- monoclinic zinc diarsenide: DFT-r2SCAN fixed-lattice dE_VBM/dT at 300 K 0.13 meV/K, zero-point shift ΔE_VBM without lattice expansion 19 meV, VBM renormalization at 300 K without thermal expansion 47 meV
- YScIn2N4 [I-4m2]: DFT-PBEsol lowest zone-center optical phonon frequency (negative if imaginary) 131.6 cm⁻¹
- cuprite cuprous oxide, under 4 GPa: DFT-PBEsol lowest zone-center optical phonon frequency (negative if imaginary) 64.51 cm⁻¹
- Sr3In4Pb [Cmcm]: DFT-r2SCAN average volume of strontium atoms by Bader partitioning 22.5 Å3, average volume of indium atoms by Bader partitioning 33.8 Å3, average volume of lead atoms by Bader partitioning 50.2 Å3
- CaNi2Sn [P63/mmc]: DFT-r2SCAN colour parameter L* 73, redness (a*) -4, colour coordinate b* 0.00, C*ab 4
- Bi12GeO20 [I23]: DFT-r2SCAN (remark: signs depend on the cell's orientation) r41 -3.13 pm/V
- CTe2 [Ibam], at 6 GPa: r2SCAN+D3(BJ) density 6.906 g/cm^3, mean NN distance 2.166 Å, average distance from the Te site to its first coordination shell 2.166 Å
- BaPd(SeO3)2 [C2/c]: DFT-r2SCAN electric field gradient (EFG) Vzz at barium nuclei 5.04 ×10²¹ V/m², asymmetry parameter η of the Ba EFG tensor 0.63, Ba quadrupolar coupling constant CQ (absolute value) 28.8 MHz, highest NQR transition frequency for Ba 15.3 MHz, electric field gradient (EFG) Vzz at selenium nuclei -34.1 ×10²¹ V/m², asymmetry parameter η of the Se EFG tensor 0.12